Simulation summary

Within r2SCAN, BaMgAu (space group P4/nmm) is found to have a volume of the conventional unit cell (6 atoms) of 182.7 Å³.